Simulation summary

* L12 LiAl3: r²SCAN logarithmically averaged phonon energy ħω_log 27.0 meV, defect-free London length λL with the r2SCAN functional 26 nm, intrinsic coherence length ξ0 from r²SCAN 4497 nm, r2SCAN product λ⟨ω²⟩ of EPC constant and mean square phonon frequency 340 meV²
* TaRuRh2 [P4/mmm]: GGA-PBEsol logarithmically averaged phonon energy ħω_log 19.9 meV, London magnetic penetration depth of the defect-free crystal 38 nm, ξ0 (clean limit) 937 nm, λ⟨ω²⟩ 187 meV²
* perovskite CaPdH3 [Pm-3m]: r²SCAN logarithmically averaged phonon energy ħω_log 71.7 meV, r2SCAN product λ⟨ω²⟩ of EPC constant and mean square phonon frequency 2606 meV²
* rhombohedral Ti2NH [R-3m, #166]: GGA-PBEsol logarithmically averaged phonon energy ħω_log 34.8 meV, λ⟨ω²⟩ 696 meV²